Simulation summary

MnSiS₄ (C2/m, no. 12) | r2SCAN+rVV10 | elastic stiffness C44 58.9 GPa | elastic stiffness C55 33.0 GPa | elastic stiffness C66 25.0 GPa | elastic stiffness C15 -10.4 GPa | elastic stiffness C25 -11.7 GPa | elastic stiffness C35 -49.1 GPa
Ir4PtIn5 (P4/mmm) | DFT (r2SCAN) | elastic stiffness C11 290 GPa | elastic stiffness C12 119 GPa | elastic stiffness C13 164 GPa | elastic stiffness C33 242 GPa | elastic stiffness C44 73.4 GPa | elastic stiffness C66 70.6 GPa
CaLaAuTe₃ (Cmcm, no. 63) | r2SCAN+rVV10 | elastic stiffness C44 6.4 GPa | elastic stiffness C55 20.7 GPa | elastic stiffness C66 17.0 GPa
MgTi3O6 (R-3) | r2SCAN+U | elastic stiffness C15 -1.1 GPa